DFT results

[r2SCAN+rVV10] BeSe(100) [F-43m] on top of PbZrO3(001) [Pbam]: work of separation = 1.34 J/m², shortest distance across = 1.51 Å, interface dipole = 1.86 eV
[r2SCAN+rVV10] Zr2Si(001) [I4/mcm] on top of Fe3Al(100) [Fm-3m]: work of separation = 4.62 J/m², shortest distance across = 2.40 Å, contact potential = 0.30 eV
[r2SCAN+rVV10] P42/mnm MgF2(110) on P42/nmc HfO2(100): work of separation = 0.882 J/m², shortest distance across = 2.06 Å, interface dipole = 1.52 eV
[r2SCAN+rVV10] CuAu(101) on N-ended TaN(10−12) (tungsten carbide structure): work of separation = 1.55 J/m², work of adhesion (at most twice the metal's surface energy) = 1.55 J/m², contact angle = 84.3 degrees, spacing = 1.87 Å